Q: What does r2SCAN+rVV10 give for ReO3F (P2/c)?
A: The energy above the convex hull is 0.0 meV per atom, the cohesive energy (E_coh) is 5.35 eV/atom, the density is 6.22 g/cm3 and the ΔHf (incl. SOC) is -1.846 eV/atom.

Task: estimate the r2SCAN with spin–orbit coupling result for holes in BiTe2 (C2/m) (remark: The undoped crystal's own electrons and holes change the coefficient by 10 μV/K or more up to 10¹⁹ per cm³ at 300 K, up to 10¹⁹ at 600 K and up to 10²⁰ at 900 K, and the second set's often at heavier doping and lower temperature too. Those values hang on the gap, and on giving electrons and holes the same relaxation time. r2SCAN usually makes a gap too narrow. HSE06 gives these bands a gap of 0.15 eV).
Answer: S (900 K, doping 1e+18 cm⁻³) 15 μV/K, S (900 K, doping 1e+19 cm⁻³) 42 μV/K, S (900 K, doping 1e+20 cm⁻³) 174 μV/K and S (900 K, doping 1e+21 cm⁻³) 94 μV/K

Task: estimate the r2SCAN+U result for tungsten dioxide (P4₂/mnm, No. 136).
Answer: C11 305 GPa, C12 233 GPa, C13 198 GPa, C33 511 GPa, C44 90.1 GPa and C66 246 GPa

Q: What does r2SCAN give for SrPdZn6 (P4/mmm)?
A: The imaginary part of the interband dielectric function at 3 eV is 5.7 and the imaginary part of the interband dielectric function at 5 eV is 3.5.